DFT results

Q: What does DFT-r2SCAN give for La3Ge6N11 [P4bm]?
A: The volume of the conventional unit cell is 568.0 Å³ and the number of formula units Z is 2.

Task: estimate the DFT-HSE06 result for Ge2BiInSe5 [Cm, monoclinic].
Answer: unit cell volume (Z = 2) 480.4 Å³

Task: estimate the DFT-r2SCAN result for Gd2O2(CO3) [Cmcm].
Answer: conventional cell volume (Z = 4) 405.1 Å³

Q: What does PET-OMat-S (machine-learned potential) give for ScCoTiSi2 [C2/m]?
A: The unit cell volume (20 atoms) is 299.5 Å³.

Task: estimate the DFT-PBEsol result for FeCo2PtN [P4/mmm, tetragonal].
Answer: conventional cell volume (5 atoms) 53.39 Å³ and volume per atom 10.68 Å³

Task: estimate the MACE-MPA-0 (machine-learned potential) result for MgB2SnO6 [R-3].
Answer: unit cell volume (hexagonal axes) 297.2 Å³ and number of atoms in the cell 30

Task: estimate the DFT-r2SCAN result for Ta6Zr6PdPt3 [R3, rhombohedral].
Answer: unit cell volume (hexagonal axes, 48 atoms) 892.4 Å³

Q: What does r2SCAN+rVV10 give for KNaCaCl4 [Imma, orthorhombic]?
A: The unit-cell volume is 844.5 Å³ and the number of formula units Z is 4.

Q: What does DFT-PBEsol give for InGaN2 [P3m1, trigonal]?
A: The unit cell volume is 53.59 Å³ and the number of formula units Z is 1.

Q: What does DFT-HSE06 give for Mg6Ga3Si2Ge [C2, monoclinic]?
A: The volume of the unit cell (24 atoms) is 469.5 Å³.

Task: estimate the PET-OMat-S (machine-learned potential) result for LuSF [R-3m, rhombohedral].
Answer: conventional cell volume (hexagonal axes, Z = 6) 330.9 Å³

Q: What does DFT-PBEsol give for L21 NbRu2Al?
A: The volume of the conventional unit cell is 229.6 Å³, the number of atoms in the cell is 16 and the volume per atom is 14.35 Å³.

Q: What does SCAN+rVV10 give for ordered Mg0.25Cd0.5Hg0.25Te [I-4, tetragonal]?
A: The unit cell volume (16 atoms) is 543.2 Å³.

Q: What does DFT-HSE06 give for TaTiNb4Si4 [P4/m]?
A: The volume of the conventional unit cell (Z = 1) is 154.9 Å³ and the volume per atom is 15.49 Å³.

Task: estimate the DFT-r2SCAN result for BeGeN2 [Pna21].
Answer: conventional cell volume 147.0 Å³, number of formula units Z 4 and volume per atom 9.190 Å³

Task: estimate the r2SCAN+rVV10 result for Zr2PTe2 [R-3m, rhombohedral].
Answer: conventional cell volume (hexagonal axes, 15 atoms) 377.4 Å³

Task: estimate the WC result for Li2AgIn [F-43m, cubic].
Answer: cell volume 275.4 Å³, number of atoms in the cell 16 and volume per atom 17.21 Å³

Task: estimate the DFT-r2SCAN result for LuAgSi [P-62m].
Answer: unit cell volume 169.7 Å³, number of atoms in the cell 9 and volume per atom 18.86 Å³

Q: What does HISS give for Bi2O2Te [I4/mmm]?
A: The cell volume (Z = 2) is 198.6 Å³ and the volume per atom is 19.86 Å³.

Q: What does PBEsol+D3(BJ)-ATM give for Ce2N2Cl5 [Cmmm, orthorhombic]?
A: The conventional cell volume is 448.7 Å³ and the number of formula units Z is 2.

Task: estimate the DFT-r2SCAN result for CaAl2P2 [P63/mmc, hexagonal].
Answer: unit-cell volume 213.3 Å³ and number of atoms in the cell 10

Q: What does DFT-PBE give for RuSi [Pnma, orthorhombic]?
A: The conventional cell volume (Z = 4) is 109.2 Å³.

Task: estimate the DFT-PBEsol result for AsNO [Cc, monoclinic].
Answer: unit cell volume 181.9 Å³ and number of formula units Z 4

Task: estimate the DFT-r2SCAN result for Li4PN3 [Cc, monoclinic].
Answer: volume of the conventional unit cell 323.2 Å³, number of atoms in the cell 32 and volume per atom 10.10 Å³